Simulation summary

With GGA-PBEsol, we obtain for In2Ga3As5 (R3m, no. 160) a volume of the conventional unit cell (hexagonal axes) of 746.7 Å³ and a number of formula units Z of 3.
With r²SCAN, we obtain for Zr3Au2Al7 (R-3m, no. 166) a volume of the conventional unit cell (hexagonal axes, 36 atoms) of 626.8 Å³ and a volume per atom of 17.41 Å³.
With PET-MAD-S 1.6 (machine-learned potential), we obtain for BaSn2Sb2 (P-3m1, no. 164) a volume of the conventional unit cell of 177.5 Å³ and a number of atoms in the cell of 5.
Calculations on Ba2RuZnO6 (Fm-3m, no. 225) with r²SCAN (remark: not the ground state) yield a volume of the conventional unit cell of 525.1 Å³, a number of formula units Z of 4 and a volume per atom of 13.13 Å³.
Calculations on Ni2GeSi (Pmn2_1, no. 31) with PET-OMat-S (machine-learned potential) yield a volume of the conventional unit cell of 102.9 Å³, a number of atoms in the cell of 8 and a volume per atom of 12.87 Å³.
With r2SCAN+SOC, we obtain for BaSrPd2As2 (P-3m1, no. 164) a volume of the conventional unit cell of 149.6 Å³ and a number of atoms in the cell of 6.
Calculations on elpasolite cesium sodium yttrium fluoride (Fm-3m, no. 225) with SevenNet-l3i5 (machine-learned potential) yield a volume of the conventional unit cell (Z = 4) of 781.4 Å³.
With r2SCAN+rVV10, we obtain for LiZn2AlO4 (Pmn2_1, no. 31) a volume of the conventional unit cell (Z = 2) of 173.0 Å³ and a volume per atom of 10.81 Å³.
With r2SCAN+D4, we obtain for Hf3SeS (P4/nmm, no. 129) a volume of the conventional unit cell (10 atoms) of 200.4 Å³ and a volume per atom of 20.04 Å³.
With SevenNet-l3i5+D3(BJ) (machine-learned potential), we obtain for Si5Ge3O16 (P1, no. 1) a volume of the conventional unit cell (24 atoms) of 293.7 Å³.
With r²SCAN, we obtain for ThU2O6 (Immm) a volume of the conventional unit cell (Z = 2) of 251.6 Å³ and a volume per atom of 13.98 Å³.
Calculations on FeCrO(PO4) (Pnnm, no. 58) with r2SCAN+U yield a volume of the conventional unit cell (32 atoms) of 391.0 Å³.